r2SCAN+rVV10 gives InTlGe₂Cl₈ [P1̄, No. 2] a nearest neighbours (Ge–Cl) of 2.26 Å, a nearest neighbours (In–Cl) of 2.38 Å and a nearest neighbours (Tl–Cl) of 3.21 Å.
r2SCAN predicts that GaNaS₂ [I4̄2d, No. 122] has an energy above hull of 0.0 meV/atom, a cohesive energy of 3.59 eV/atom and a density of 2.86 g/cm³.
r2SCAN gives Pd₃FeMn [C2/m, No. 12] an energy of formation of -0.28 eV per atom.
r2SCAN gives a neutral antimony-site vacancy in CoFeTi₂Sb₂ [I4̄2d, No. 122] (24 atoms per supercell, pure elements as reference) (remark: doubtful) a defect formation energy of 4.93 eV.